Calculated properties

ZnAl2SiO6 (P21/c) / r2SCAN / unit cell volume: 403.2 Å³ / number of atoms in the cell: 40
CuAu-ordered GaAlAs2 (P-4m2) / r2SCAN / unit cell volume (4 atoms): 91.28 Å³
CuGdHg$_{10}$S$_{8}$Se$_{4}$ (P1) / r2SCANh / unit cell volume: 635.8 Å³ / number of atoms in the cell: 24 / volume per atom: 26.49 Å³
ClIPd (P2$_{1}$/c) / r2SCAN+rVV10 / unit cell volume (Z = 4): 324.6 Å³ / volume per atom: 27.05 Å³
Ca$_{2}$NiRh$_{3}$ (R-3m) / r2SCAN+rVV10 / unit cell volume (hexagonal axes, Z = 3): 300.7 Å³ / volume per atom: 16.70 Å³
Ga4AlP5 (R3m) / PET-OMAD-S+D3(BJ) (machine-learned potential) / unit cell volume (hexagonal axes): 588.9 Å³ / number of formula units Z: 3
C$_{2}$Nb$_{2}$V (R-3m) / r2SCAN+D3(BJ)+SOC / unit cell volume (hexagonal axes, 15 atoms): 177.9 Å³
HfZr2Ta3N6 (P-62m) / PET-OMAD-S (machine-learned potential) / unit cell volume (Z = 1): 131.5 Å³ / volume per atom: 10.96 Å³
Cl$_{4}$K$_{2}$Pd (P4/mmm) / PET-OMAD-S+D3(BJ) (machine-learned potential) / unit cell volume (7 atoms): 184.5 Å³ / volume per atom: 26.36 Å³
F$_{12}$K$_{2}$MoTe (P1) / r2SCAN+rVV10 / unit cell volume (Z = 1): 234.2 Å³
Ni$_{3}$PtSi$_{8}$ (P4/mmm) / SevenNet-l3i5 (machine-learned potential) / unit cell volume: 168.5 Å³ / number of formula units Z: 1
Co$_{2}$Si$_{2}$Zr (I4/mmm) / r2SCAN / unit cell volume: 132.8 Å³ / number of atoms in the cell: 10
Li3CoF5 (P21) / r2SCAN+U / unit cell volume: 333.0 Å³ / number of atoms in the cell: 36
MgZn$_{4}$ (I4/m) / PBEsol / unit cell volume: 153.0 Å³ / number of formula units Z: 2
CuSe$_{4}$SnTa$_{2}$ (R3m) / r2SCAN / unit cell volume (hexagonal axes, 24 atoms): 503.0 Å³ / volume per atom: 20.96 Å³
Ga3AlPAs3 (Cm) / PET-OMAD-S (machine-learned potential) / unit cell volume: 353.5 Å³ / number of formula units Z: 2